{"compound": "rhombohedral ordered Mg₀.₅Cd₀.₅O", "space_group": "R3̄m, no. 166", "method": "r²SCAN", "per-axis u_rms of O at T = 0 K [pm]": 5.5, "per-axis u_rms of O at T = 300 K [pm]": 7.5, "per-axis u_rms of Mg at T = 0 K [pm]": 5.0, "per-axis u_rms of Mg at T = 300 K [pm]": 7.3, "per-axis u_rms of Cd at T = 0 K [pm]": 3.5, "per-axis u_rms of Cd at T = 300 K [pm]": 7.0}
{"compound": "monoclinic YAl₃N₄", "space_group": "Cm, no. 8", "method": "r²SCAN", "per-axis u_rms of N at T = 0 K [pm]": 5.1, "per-axis u_rms of N at T = 300 K [pm]": 7.2, "per-axis u_rms of Al at T = 0 K [pm]": 4.4, "per-axis u_rms of Al at T = 300 K [pm]": 6.7, "per-axis u_rms of Y at T = 0 K [pm]": 3.5, "per-axis u_rms of Y at T = 300 K [pm]": 7.0}
{"compound": "tetragonal Ca₂Ga₂SiO₆(OH)₂", "space_group": "I4̄2m, no. 121", "method": "r²SCAN", "per-axis u_rms of H at T = 0 K [pm]": 16.3, "per-axis u_rms of H at T = 300 K [pm]": 20.9, "per-axis u_rms of O at T = 0 K [pm]": 5.9, "per-axis u_rms of O at T = 300 K [pm]": 9.4, "per-axis u_rms of Si at T = 0 K [pm]": 4.1, "per-axis u_rms of Si at T = 300 K [pm]": 7.1}
{"compound": "stannite-type Cu₂ZnSiTe₄", "method": "r²SCAN", "per-axis u_rms of Te at T = 0 K [pm]": 3.9, "per-axis u_rms of Te at T = 300 K [pm]": 9.9}
{"compound": "baddeleyite-type TaON", "method": "r²SCAN", "per-axis u_rms of N at T = 0 K [pm]": 4.7, "per-axis u_rms of N at T = 300 K [pm]": 5.8, "per-axis u_rms of O at T = 0 K [pm]": 5.1, "per-axis u_rms of O at T = 300 K [pm]": 6.7, "per-axis u_rms of Ta at T = 0 K [pm]": 2.4, "per-axis u_rms of Ta at T = 300 K [pm]": 4.5}